DFT results

Fe<sub>2</sub>OF<sub>3</sub> (Cmcm, No. 63); r²SCAN+U; field gradient Vzz (O) -4.82 ×10²¹ V/m²; field gradient's asymmetry (O) 0.10; quadrupole coupling size (O) 2.98 MHz; highest NQR line (O) 0.893 MHz
Ta<sub>2</sub>CrSi<sub>6</sub> (C222, No. 21); r²SCAN; field gradient Vzz (Ta) -7.95 ×10²¹ V/m²; field gradient's asymmetry (Ta) 0.40; quadrupole coupling size (Ta) 609 MHz; highest NQR line (Ta) 128 MHz; field gradient Vzz (Cr) 1.61 ×10²¹ V/m²; field gradient's asymmetry (Cr) 0.08
CaV3O5 (P21/m); r²SCAN+U; field gradient Vzz (Ca) 3.62 ×10²¹ V/m²; field gradient's asymmetry (Ca) 0.14; quadrupole coupling size (Ca) 3.57 MHz; highest NQR line (Ca) 0.763 MHz
Y<sub>3</sub>Mg<sub>2</sub>Au<sub>3</sub> (P6<sub>3</sub>/mcm, No. 193); r²SCAN; field gradient Vzz (Y) -3.91 ×10²¹ V/m²; field gradient's asymmetry (Y) 0.22; field gradient Vzz (Mg) 0.01 ×10²¹ V/m²
Ti<sub>3</sub>Ir<sub>2</sub>Zn<sub>2</sub> (Cmmm, No. 65); r²SCAN; field gradient Vzz (Zn) 7.74 ×10²¹ V/m²; field gradient's asymmetry (Zn) 0.30; quadrupole coupling size (Zn) 22.8 MHz; highest NQR line (Zn) 6.74 MHz
Ba<sub>3</sub>BiTe<sub>2</sub>O<sub>9</sub> (P-3m1, No. 164); r²SCAN; field gradient Vzz (Bi) 10.2 ×10²¹ V/m²; field gradient's asymmetry (Bi) 0.00; quadrupole coupling size (Bi) 104 MHz; highest NQR line (Bi) 17.4 MHz; field gradient Vzz (Te) -5.12 ×10²¹ V/m²; field gradient's asymmetry (Te) 0.00
ScTi<sub>2</sub>Pt<sub>3</sub> (P2/m, No. 10); r²SCAN; field gradient Vzz (Sc) -1.50 ×10²¹ V/m²; field gradient's asymmetry (Sc) 0.21; quadrupole coupling size (Sc) 7.99 MHz; highest NQR line (Sc) 1.70 MHz
Sc<sub>2</sub>CuAg (P4/mmm, No. 123); r²SCAN; field gradient Vzz (Sc) 0.10 ×10²¹ V/m²; field gradient's asymmetry (Sc) 0.00; quadrupole coupling size (Sc) 0.514 MHz; highest NQR line (Sc) 0.110 MHz; field gradient Vzz (Cu) 0.75 ×10²¹ V/m²; field gradient's asymmetry (Cu) 0.00
NiPtGa (P63/mmc); r²SCAN; field gradient Vzz (Ni) 0.96 ×10²¹ V/m²; field gradient's asymmetry (Ni) 0.00; quadrupole coupling size (Ni) 3.76 MHz; highest NQR line (Ni) 1.88 MHz; field gradient Vzz (Ga) 7.37 ×10²¹ V/m²; field gradient's asymmetry (Ga) 0.00
Ti<sub>6</sub>Sn<sub>2</sub>As (P-62m, No. 189); r²SCAN; field gradient Vzz (Sn) 13.2 ×10²¹ V/m²; field gradient's asymmetry (Sn) 0.00; field gradient Vzz (As) -5.24 ×10²¹ V/m²; field gradient's asymmetry (As) 0.00; quadrupole coupling size (As) 39.4 MHz; highest NQR line (As) 19.7 MHz
AgBiCuF<sub>6</sub> (C2/c, No. 15); r²SCAN+U; field gradient Vzz (Ag) 5.94 ×10²¹ V/m²; field gradient's asymmetry (Ag) 0.80; field gradient Vzz (Bi) 22.3 ×10²¹ V/m²; field gradient's asymmetry (Bi) 0.70; quadrupole coupling size (Bi) 228 MHz; highest NQR line (Bi) 36.4 MHz
Ag<sub>2</sub>MgZr<sub>2</sub>F<sub>14</sub> (C2/m, No. 12); r²SCAN; field gradient Vzz (Zr) -2.22 ×10²¹ V/m²; field gradient's asymmetry (Zr) 0.86; quadrupole coupling size (Zr) 9.44 MHz; highest NQR line (Zr) 2.55 MHz
Y<sub>2</sub>RuRh (P4/mmm, No. 123); r²SCAN; field gradient Vzz (Rh) 2.97 ×10²¹ V/m²; field gradient's asymmetry (Rh) 0.00
SmMn<sub>2</sub>Ge<sub>2</sub> (I4/mmm, No. 139); r²SCAN; field gradient Vzz (Mn) 0.14 ×10²¹ V/m²; field gradient's asymmetry (Mn) 0.26; quadrupole coupling size (Mn) 1.12 MHz; highest NQR line (Mn) 0.331 MHz; field gradient Vzz (Ge) 10.0 ×10²¹ V/m²; field gradient's asymmetry (Ge) 0.00
Cu<sub>3</sub>(TeO<sub>3</sub>)<sub>2</sub>Cl<sub>2</sub> (C2/m, No. 12); r²SCAN+U+rVV10; field gradient Vzz (Te) -46.4 ×10²¹ V/m²; field gradient's asymmetry (Te) 0.33; field gradient Vzz (Cl) 8.39 ×10²¹ V/m²; field gradient's asymmetry (Cl) 0.77; quadrupole coupling size (Cl) 16.6 MHz; highest NQR line (Cl) 9.07 MHz
Hf<sub>2</sub>CuAl<sub>3</sub> (Cm, No. 8); r²SCAN; field gradient Vzz (Cu) 1.09 ×10²¹ V/m²; field gradient's asymmetry (Cu) 0.88; quadrupole coupling size (Cu) 5.78 MHz; highest NQR line (Cu) 3.24 MHz